First-principles data

orthorhombic Si₂(CN₂)N₂ [Aea2, #41], point defect Nᵢ / HSE / transition level above valence band (-2/-3): 4.63 eV / transition level below conduction band (-2/-3): 1.16 eV
wurtzite BeO [P63mc], F on O's site next to F on O's site / HSE (remark: F_O–F_O(-3) may not be converged; F_O–F_O(-4) may not be converged; the host may rearrange around F_O–F_O(-4)) / transition level above valence band (-3/-4): 8.66 eV / transition level below conduction band (-3/-4): 0.92 eV
orthorhombic GaAl₄P₅ [Imm2, #44], point defect Pᵢ / r²SCAN with HSE06 band edges / transition level above valence band (+1/0): 1.27 eV / transition level below conduction band (+1/0): 1.00 eV / transition level above valence band (0/-1): 1.33 eV / transition level below conduction band (0/-1): 0.94 eV
monoclinic In₃AsP₂ [Cc, #9], point defect Va_In, site 4a at 0.01 0.41 0.01 / r²SCAN+rVV10 with HSE06 band edges / transition level above valence band (+1/-3): 0.87 eV / transition level below conduction band (+1/-3): 0.20 eV
beta-Si3N4 [P63/m], vacancy of Si next to interstitial O / PBE0 (remark: v_Si–O_i(+2) can rearrange into a lower defect; v_Si–O_i(0) can rearrange into a lower defect; v_Si–O_i can rearrange into a lower defect) / transition level above valence band (+2/0): 1.30 eV
monoclinic SrV₂O₆ [C2/m, #12], point defect Cr_V / r²SCAN with HSE06 band edges (remark: The perfect crystal gains by a distortion that a defect or a carrier set off in another calculation, so it is probably unstable at 0 K, and these numbers are for the undistorted form) / transition level above valence band (0/-1): 2.79 eV / transition level below conduction band (0/-1): 1.21 eV
triclinic Sr₃Ge₂B₆O₁₆ [P1̄, #2], point defect Ge_B, site 2i at 0.27 0.74 0.3 / DD-RSH-CAM / transition level above valence band (+1/-1): 5.84 eV / transition level below conduction band (+1/-1): 3.11 eV
wurtsalt ZnZrN₂ [P3m1, #156], point defect N_Zn / HSE / transition level above valence band (-2/-3): 2.06 eV / transition level below conduction band (-2/-3): 1.14 eV